DFT results

* Rb₂TiO₃ (rubidium metatitanate) (Cmce, No. 64): r²SCAN energy of formation -2.62 eV/atom
* V₃BN (Cmcm, No. 63): r²SCAN energy of formation -0.92 eV/atom
* Ca₂MgMn₂P₂O₂ (I4/mmm, No. 139): r²SCAN energy of formation -1.89 eV/atom
* Rb₃LuBr₆ (R3̄, No. 148): GGA-PBEsol energy of formation -1.94 eV/atom
* KMgPuBr₆ (P3̄1c, No. 163): r2SCAN+U energy of formation -1.90 eV/atom
* Tl₂BiO₅ (C2/c, No. 15): GGA-PBEsol energy of formation -0.83 eV/atom
* Ir₃ZnB₂ (Pmma, No. 51): r²SCAN energy of formation -0.29 eV/atom
* Ca₂RhIrO₆ (C2/m, No. 12): r²SCAN energy of formation -1.92 eV/atom
* MgTaOsAl (F4̄3m, No. 216): r²SCAN energy of formation -0.36 eV/atom
* Ba₂Sr₆PtIn (Fm3̄m, No. 225): r²SCAN energy of formation -0.30 eV/atom
* Rh₆CuNiAl₄ (I4/mmm, No. 139): LDA (remark: doubtful: it includes the strain energy of another functional's geometry) energy of formation -0.70 eV/atom
* Mg₂Cd₅Te₇ (Imm2, No. 44): r²SCAN energy of formation -0.71 eV/atom